DFT results

Q: What does DFT (r2SCAN) give for GaHfCu2 (P6_3/mmc)?
A: The energy above the hull (EAH) is 26 meV per atom, the cohesive energy is 4.57 eV per atom, the DOS(E_F) is 0.37 per eV per atom, the unenhanced Sommerfeld coefficient γ is 3.52 mJ/(mol K²), the calculated density is 10.5 g/cm³ and the ΔH_f (incl. SOC) is -0.323 eV per atom.

Q: What does DFT (PBEsol) give for zirconium silicon sulfide (ZrSiS) (P4/nmm)?
A: The α_V/3 (300 K) is 7.671 ×10⁻⁶ K⁻¹, the mean Gruneisen parameter ⟨γ⟩ (300 K) is 1.469, the constant-pressure heat capacity (Cp) at room temperature is 66.21 J/(mol K) and the entropy (298.15 K) is 68.46 J/(mol K).

Task: estimate the a learned potential, quasi-harmonic to first order, at constant pressure, without any electrons' part, on a structure that the potential relaxed and DFT didn't result for Ag2BaO2 (I4_1/amd).
Answer: molar heat capacity C_p at room temperature using a machine-learning force field 113.5 J/(mol K)

Q: What does DFT (r2SCAN) give for GaRu2Sc3 (P4/mmm)?
A: The energy above the hull (EAH) is 0.0 meV per atom, the cohesive energy is 5.26 eV per atom, the DOS(E_F) is 0.48 per eV per atom, the unenhanced Sommerfeld coefficient γ is 6.84 mJ/(mol K²) and the calculated density is 6.57 g/cm³.

Q: What does PET-OMAD-S (machine-learned potential) give for AuCaP (P6_3/mmc)?
A: The entropy (298.15 K) is 110.13 J/(mol K).

Task: estimate the PBEsol+DMFT result for nickel disulfide (NiS2) (P-3m1).
Answer: electronic specific heat coefficient 3.213 mJ/(mol K²)

Q: What does DFT (r2SCAN) give for Pr4Na2O2Cl9 (P2_1/m)?
A: The C_V,m at 50 K is 136 J/(mol K), the C_V,m at 100 K is 272 J/(mol K), the C_V,m at 200 K is 366 J/(mol K), the C_V,m at 298 K is 394 J/(mol K), the C_V,m at 600 K is 416 J/(mol K) and the C_V,m at 1000 K is 422 J/(mol K).

Task: estimate the r2SCAN+rVV10, harmonic, at constant volume result for NaBiSe2 (R-3m).
Answer: isochoric heat capacity at 298 K from r2SCAN harmonic lattice dynamics 97.2 J/(mol K)

Q: What does DFT (r2SCAN) give for Sn4IrRhLa2 (Amm2)?
A: The energy above the hull (EAH) is 9 meV per atom, the cohesive energy is 4.99 eV per atom, the DOS(E_F) is 0.44 per eV per atom, the unenhanced Sommerfeld coefficient γ is 8.24 mJ/(mol K²), the calculated density is 8.70 g/cm³ and the ΔH_f (incl. SOC) is -0.798 eV per atom.

Task: estimate the PBEsol+DMFT result for CoRu3 (Immm).
Answer: electronic specific heat coefficient 52.64 mJ/(mol K²)

Q: What does DFT (r2SCAN) give for Ir3Te4Se2 (C2/m)?
A: The energy above the hull (EAH) is 0.0 meV per atom, the cohesive energy is 4.32 eV per atom, the DOS(E_F) is 0.17 per eV per atom, the unenhanced Sommerfeld coefficient γ is 3.69 mJ/(mol K²), the calculated density is 10.16 g/cm³ and the ΔH_f (incl. SOC) is -0.356 eV per atom.

Q: What does DFT (r2SCAN) give for MgCa2Te3 (P-3m1)?
A: The lowest zone-centre optic mode frequency (negative when imaginary) is 64.84 1/cm, the α_V/3 (300 K) is 16.88 ×10⁻⁶ K⁻¹, the in-plane (⊥ c) coefficient of linear thermal expansion at room temperature is 17.72 ×10⁻⁶ K⁻¹, the linear thermal expansion coefficient parallel to the c axis at room temperature is 15.20 ×10⁻⁶ K⁻¹, the mean Gruneisen parameter ⟨γ⟩ (300 K) is 1.659 and the constant-pressure heat capacity (Cp) at room temperature is 148.26 J/(mol K).

Q: What does r2SCAN+U give for CaMnTiP3O12 (Cc)?
A: The entropy of lattice vibrations at 50 K is 22 J/(mol K), the entropy of lattice vibrations at 100 K is 76 J/(mol K), the entropy of lattice vibrations at 200 K is 196 J/(mol K), the entropy of lattice vibrations at 298 K is 301 J/(mol K), the entropy of lattice vibrations at 600 K is 542 J/(mol K) and the entropy of lattice vibrations at 1000 K is 751 J/(mol K).

Q: What does r2SCAN+rVV10 give for rhombohedral arsenic (As)?
A: The C_V,m at 50 K is 8.3 J/(mol K), the C_V,m at 100 K is 16.8 J/(mol K), the C_V,m at 200 K is 22.3 J/(mol K), the C_V,m at 298 K is 23.7 J/(mol K), the C_V,m at 600 K is 24.6 J/(mol K) and the C_V,m at 1000 K is 24.8 J/(mol K).
In experiments on it, the heat capacity is 24.6 J/(mol K) (α, 298 K).

Task: estimate the DFT (r2SCAN) result for Sc6Ni5Ag (Cmmm).
Answer: energy above the hull (EAH) 25 meV per atom, cohesive energy 4.60 eV per atom, DOS(E_F) 0.68 per eV per atom, unenhanced Sommerfeld coefficient γ 19.1 mJ/(mol K²) and calculated density 5.69 g/cm³

Task: estimate the DFT (r2SCAN) result for Ni4RuPt3 (C2/m).
Answer: energy above the hull (EAH) 67 meV per atom, cohesive energy 5.28 eV per atom, DOS(E_F) 1.19 per eV per atom, unenhanced Sommerfeld coefficient γ 22.32 mJ/(mol K²), calculated density 14.73 g/cm³ and ΔH_f (incl. SOC) -0.034 eV per atom

Q: What does r2SCAN, quasi-harmonic to first order, at constant pressure, with the electrons' part, if any give for GaBeBO4 (R-3)?
A: The C_P (r²SCAN, T = 300 K) is 100.8 J/(mol K).

Task: estimate the DFT (r2SCAN) result for In8PdLa2 (P4/mmm).
Answer: energy above the hull (EAH) 0.0 meV per atom, cohesive energy 3.41 eV per atom, DOS(E_F) 0.43 per eV per atom, unenhanced Sommerfeld coefficient γ 11.2 mJ/(mol K²) and calculated density 7.70 g/cm³

Task: estimate the PET-OMAD-S (machine-learned potential) result for GaCuMg2Se4 (I-42m).
Answer: lowest zone-centre optic mode frequency (negative when imaginary) 65.19 1/cm, α_V/3 (300 K) 5.846 ×10⁻⁶ K⁻¹, mean Gruneisen parameter ⟨γ⟩ (300 K) 0.588, constant-pressure heat capacity (Cp) at room temperature 187.12 J/(mol K) and entropy (298.15 K) 283.04 J/(mol K)

Task: estimate the DFT (r2SCAN) result for GaZn2Au8 (C2/m).
Answer: energy above the hull (EAH) 24 meV per atom, cohesive energy 3.14 eV per atom, DOS(E_F) 0.26 per eV per atom, unenhanced Sommerfeld coefficient γ 6.6 mJ/(mol K²), calculated density 15.77 g/cm³ and ΔH_f (incl. SOC) -0.130 eV per atom

Task: estimate the DFT (r2SCAN) result for Ir3Mo (Pm-3m).
Answer: α_V/3 (300 K) 6.894 ×10⁻⁶ K⁻¹, mean Gruneisen parameter ⟨γ⟩ (300 K) 2.678, constant-pressure heat capacity (Cp) at room temperature 99.20 J/(mol K) and entropy (298.15 K) 139.36 J/(mol K)

Task: estimate the DFT (r2SCAN) result for InBF4 (Pnma).
Answer: C_V,m at 50 K 57.6 J/(mol K), C_V,m at 100 K 73.8 J/(mol K), C_V,m at 200 K 94.2 J/(mol K), C_V,m at 298 K 109.8 J/(mol K), C_V,m at 600 K 133.8 J/(mol K) and C_V,m at 1000 K 143.4 J/(mol K)

Q: What does r2SCAN+rVV10 give for InY2Se (R-3m)?
A: The energy above the hull (EAH) is 42 meV per atom, the cohesive energy is 4.82 eV per atom, the DOS(E_F) is 0.42 per eV per atom, the unenhanced Sommerfeld coefficient γ is 4.00 mJ/(mol K²) and the calculated density is 5.86 g/cm³.

Task: estimate the r2SCAN+rVV10, harmonic, at constant volume result for beryllium molybdate (BeMoO4) (P-1).
Answer: isochoric heat capacity at 298 K from r2SCAN harmonic lattice dynamics 97.8 J/(mol K)